Computed values

hybrid DFT (HSE06) run on In3Al2PSb4 (space group C2), biaxially strained by -3% in the (001) plane finished: computed smallest direct gap = 1.319 eV, hole mass (harmonic mean over directions) = 0.180 m_e, energy relative to the unstrained cell = 17.08 meV/atom, mean in-plane stress, positive in tension = -3.033 GPa